DFT (r2SCAN) predicts that Tl2PbCuN6O12 (Fmmm) has a m*h,∥c of 0.58 m_0, a hole effective mass along [010] of 4.3 m_0 and an a-axis hole effective mass of 8.6 m_0. r2SCAN+U gives CaCrO5P (C2/c) a m*h,∥c of 1.2 m_0 and a mh* normal to the bc plane of 26 m_0. DFT (r2SCAN) gives Pu3PN3 (R-3) a hole eff. mass (ab plane) of 4.9 m_0 and a m*h,∥c of 3.9 m_0. DFT (r2SCAN) predicts that LaV2O9I (Pbcm) has a hole effective mass along [010] of 2.9 m_0, an a-axis hole effective mass of 8.3 m_0 and a m*h,∥c of 11 m_0. DFT (r2SCAN) gives Ho2ZnS2O14Te2 (P-1) a hole band mass in a direction inclined at 3° to [100] of 1.9 m_0, an effective hole mass along a direction tilted 15° from the c axis of 37 m_0 and an effective mass of holes at 2° to the ac-plane normal of 46 m_0. r2SCAN+U+rVV10 predicts that VBr2Cl (Cmcm) has a hole effective mass along [010] of 4.7 m_0, a m*h,∥c of 5.0 m_0 and an a-axis hole effective mass of 6.3 m_0. DFT (r2SCAN) gives Pu3NiRb2O12 (R-3m) a hole eff. mass (ab plane) of 1.9 m_0 and a m*h,∥c of 3.9 m_0. r2SCAN+U+rVV10 predicts that VMg2Cl6 (C2/m) has a hole effective mass along [010] of 7.4 m_0.